Formula  Symmetry  Method  Result
Lu5Ni2Pb  I4/mcm  r²SCAN  volume of the unit cell (32 atoms) 735.0 Å³
FeMn2CGa  P4/mmm  PET-OMat-S (machine-learned potential)  cell volume (Z = 1) 54.49 Å³
K2CuCrF6  Fm-3m  r²SCAN  unit cell volume (Z = 4) 542.0 Å³; volume per atom 13.55 Å³
NaSrZnBi  F-43m  PET-MAD-S 1.6 (machine-learned potential)  unit cell volume (Z = 4) 478.9 Å³
cubic Li3Bi  -  PET-OMAD-S (machine-learned potential)  volume of the conventional unit cell 294.2 Å³; number of atoms in the cell 16
Mn2Cu2BeP2  Cmcm  r²SCAN+rVV10  volume of the conventional unit cell (Z = 4) 342.2 Å³
ScBi2Se4  R-3m  r²SCAN+rVV10  volume of the conventional unit cell (hexagonal axes) 554.8 Å³; number of atoms in the cell 21
Ta5Nb4In2  C2/m  r²SCAN  unit cell volume (22 atoms) 409.4 Å³
CaIr2Si2  I4/mmm  r²SCAN  volume of the conventional unit cell 166.6 Å³; number of formula units Z 2; volume per atom 16.66 Å³
LaSmAsTe  P21/m  GGA-PBE  unit-cell volume (Z = 2) 241.6 Å³; volume per atom 30.20 Å³
Y2HfPt2  P4/mbm  r²SCAN  unit cell volume 224.7 Å³; number of atoms in the cell 10
Sr4ZnMg  P4/mmm  SG4  cell volume V 231.4 Å³; number of formula units Z 1